Within PBE, antiperovskite Ti3InC (space group Pm-3m) is found to have a cell volume V of 76.63 Å³ and a number of formula units Z of 1. Within PET-OMat-S (machine-learned potential), Cu5NiSn3Sb3 (space group R3) is found to have a unit cell volume (hexagonal axes, 36 atoms) of 688.9 Å³ and a volume per atom of 19.14 Å³. IrCo4Al5 (space group P4/mmm) was studied in HSE06, where its unit cell volume equals 115.9 Å³ and its number of atoms in the cell equals 10. Within HSE06, CdGa4Sb4S (space group R3m) is found to have a conventional cell volume (hexagonal axes, Z = 3) of 848.1 Å³. Within PET-MAD-S 1.6 (machine-learned potential), GaBNSb (space group Pmn21) is found to have a volume of the unit cell (Z = 2) of 118.0 Å³. WMo3N4 (space group P-6m2) was studied in PBE, where its cell volume equals 81.35 Å³ and its number of formula units Z equals 1. Within r2SCAN+rVV10, NaScO2 (space group C2/c) is found to have a cell volume (32 atoms) of 359.4 Å³. RbGeH (space group P21/m) was studied in r2SCAN+rVV10, where its unit cell volume (6 atoms) equals 147.5 Å³. Within r2SCAN, ordered K1.5Li1.5As (space group R-3m) is found to have a unit-cell volume (hexagonal axes, 24 atoms) of 681.4 Å³ and a volume per atom of 28.39 Å³. Ca2PdGa7 (space group P-4m2) was studied in r2SCAN, where its volume of the conventional unit cell (Z = 1) equals 193.0 Å³. Within r2SCANh, CuTi15O32 (space group C2/m) is found to have a unit cell volume (96 atoms) of 987.8 Å³ and a volume per atom of 10.29 Å³. Ni2NbO5 (space group P2/c) was studied in r2SCAN+U, where its unit cell volume (64 atoms) equals 678.4 Å³. Within PBE, Ga3N2As (space group I-4m2) is found to have a unit cell volume of 181.5 Å³ and a number of formula units Z of 2. Within PBEsol, Al2TaNbO8 (space group C2) is found to have a cell volume of 225.5 Å³ and a number of atoms in the cell of 24. FeCu4Se3S (space group Cm) was studied in MACE-MPA-0 (machine-learned potential), where its cell volume V equals 342.8 Å³ and its number of atoms in the cell equals 18. Within r2SCAN0, MgHfF6 (space group Fm-3m) is found to have a volume of the conventional unit cell of 496.0 Å³ and a number of atoms in the cell of 32. Rb2PbTe2 (space group P21/c) was studied in r2SCAN+rVV10, where its unit cell volume (20 atoms) equals 900.8 Å³ and its volume per atom equals 45.04 Å³. Within PBEsol+D3(BJ), CsAgBr2 (space group P4/nmm) is found to have a unit cell volume (8 atoms) of 255.9 Å³. hcp Co (space group P63/mmc) was studied in HSE06 (remark: doubtful: it relaxed to a cell whose proportions differ from the given one's by over 8%), where its cell volume V (2 atoms) equals 24.04 Å³. Within HSE06, YVN2 (space group R-3m) is found to have a cell volume V (hexagonal axes) of 131.7 Å³ and a number of atoms in the cell of 12. zinc-blende ZnSe (space group F-43m) was studied in SevenNet-l3i5 (machine-learned potential), where its cell volume V equals 189.1 Å³ and its number of atoms in the cell equals 8. Within r2SCAN+rVV10, C16H10AgClN4O6 (space group P-1) is found to have a volume of the unit cell (76 atoms) of 826.1 Å³. Within r2SCAN, NiZn3 (space group Cm) is found to have a unit-cell volume of 1328 Å³, a number of formula units Z of 26 and a volume per atom of 12.77 Å³. Within PBEsol, rock-salt barium monosulfide is found to have a unit cell volume (8 atoms) of 255.1 Å³. Zn2Ti3O8 (space group R-3m) was studied in PBEsol, where its unit cell volume (hexagonal axes, Z = 3) equals 431.4 Å³. Ti3W2VN6 (space group Amm2) was studied in PET-OMat-S (machine-learned potential), where its volume of the conventional unit cell equals 231.3 Å³ and its number of formula units Z equals 2. NbSBr (space group I-4m2) was studied in r2SCAN, where its cell volume equals 551.5 Å³ and its number of formula units Z equals 8. Hf2CO (space group R-3m) was studied in PBEsol, where its volume of the conventional unit cell (hexagonal axes) equals 143.7 Å³ and its number of formula units Z equals 3. Within GFN1-xTB (tight binding), Ga3ScO6 (space group R32) is found to have a unit cell volume (hexagonal axes) of 608.2 Å³, a number of atoms in the cell of 60 and a volume per atom of 10.14 Å³. Within LDA, Li2AgAuZrS4 (space group I222) is found to have a cell volume (Z = 2) of 369.8 Å³ and a volume per atom of 20.54 Å³. Within PET-OMat-S (machine-learned potential), SrPdNi4 (space group P-6m2) is found to have a volume of the conventional unit cell of 92.49 Å³, a number of formula units Z of 1 and a volume per atom of 15.42 Å³. FeN (space group I4/mmm) was studied in HSE06, where its cell volume equals 37.92 Å³, its number of formula units Z equals 2 and its volume per atom equals 9.480 Å³.